Q: What does PBEsol give for HfGa2 (space group P6/mmm)?
A: The cell volume V is 50.78 Å³ and the number of atoms in the cell is 3.

Q: What does HSE06 give for LaO4Y (space group Cm)?
A: The cell volume V (Z = 2) is 168.7 Å³.

Task: estimate the OFR2 result for Ni2RuTi (space group P4/mmm).
Answer: cell volume V 48.78 Å³ and number of atoms in the cell 4

Q: What does r2SCAN give for CrS3V (space group P21/m)?
A: The cell volume V (10 atoms) is 174.3 Å³.

Task: estimate the PET-OMat-S (machine-learned potential) result for Mn6GaAl (space group Cmmm).
Answer: cell volume V 198.6 Å³, number of formula units Z 2 and volume per atom 12.41 Å³

Task: estimate the PBEsol result for C2NbTa (space group P4/mmm).
Answer: cell volume V 44.06 Å³, number of formula units Z 1 and volume per atom 11.01 Å³

Q: What does r2SCAN give for SrCoMoN3 (space group C2/m)?
A: The cell volume V (48 atoms) is 661.9 Å³.

Task: estimate the r2SCAN+rVV10 result for C2CsI3N2 (space group Pmmn).
Answer: cell volume V (Z = 2) 485.0 Å³ and volume per atom 30.31 Å³

Task: estimate the PET-OMAD-S (machine-learned potential) result for Al2InP2Sb (space group P3m1).
Answer: cell volume V 146.2 Å³ and number of atoms in the cell 6

Q: What does HSEsol give for Li2S3Sn (space group C2/m)?
A: The cell volume V (Z = 4) is 422.6 Å³ and the volume per atom is 17.61 Å³.

Q: What does r2SCAN give for defect chalcopyrite Al2Se4Zn?
A: The cell volume V is 338.5 Å³ and the number of atoms in the cell is 14.

Q: What does LDA give for B7N8Sc (space group Pmm2)?
A: The cell volume V (16 atoms) is 149.1 Å³.

Task: estimate the PET-OMat-S (machine-learned potential) result for CaO4Te (space group P2/c).
Answer: cell volume V (Z = 2) 164.0 Å³

Task: estimate the SevenNet-0 (machine-learned potential) result for O2Se (space group Ama2) (remark: doubtful: it relaxed to a cell whose proportions differ from the given one's by over 8%).
Answer: cell volume V (Z = 4) 199.7 Å³

Task: estimate the vdW-DF3-opt1 result for RbAlCl6 (space group P1).
Answer: cell volume V 240.6 Å³, number of formula units Z 1 and volume per atom 30.08 Å³

Task: estimate the SevenNet-0 (machine-learned potential) result for MgNiSc (space group P4/mmm) (remark: doubtful: it relaxed to a cell whose proportions differ from the given one's by over 8%).
Answer: cell volume V (6 atoms) 107.7 Å³

Q: What does OFR2 give for CrFeV6 (space group P4/mmm)?
A: The cell volume V is 98.02 Å³, the number of formula units Z is 1 and the volume per atom is 12.25 Å³.

Q: What does LDA give for IrRu (space group Pmma)?
A: The cell volume V (4 atoms) is 53.55 Å³.

Task: estimate the HSE06 result for Bi2GdLaY2 (space group C2/m).
Answer: cell volume V 366.2 Å³ and number of formula units Z 2

Task: estimate the HSE06 result for In2SiZr (space group I4/mmm).
Answer: cell volume V 160.2 Å³, number of formula units Z 2 and volume per atom 20.02 Å³

Q: What does r2SCAN give for Pt5V (space group Cmmm)?
A: The cell volume V is 179.2 Å³ and the number of atoms in the cell is 12.

Task: estimate the r2SCAN result for Ca2MgNZn (space group P4/mmm).
Answer: cell volume V (5 atoms) 102.1 Å³

Q: What does r2SCAN give for AlIrTi (space group P-62m)?
A: The cell volume V is 135.8 Å³ and the number of atoms in the cell is 9.

Q: What does PET-OMat-S (machine-learned potential) give for Cd2STe (space group P-4m2)?
A: The cell volume V is 123.9 Å³ and the number of formula units Z is 1.